{"compound": "SnPdNi2", "space_group": "#194", "method": "DFT-PBEsol", "lowest optical phonon at the zone centre (negative if imaginary) [cm⁻¹]": 74.78}
{"compound": "HfZrO4", "space_group": "Pc", "system": "W on Hf's site next to Y on Hf's site, an ordered alloy", "method": "DFT-r2SCAN", "transition level above valence band (+1/0) [eV]": 2.65, "transition level above valence band (0/-1) [eV]": 3.00, "transition level above valence band (-1/-2) [eV]": 4.11}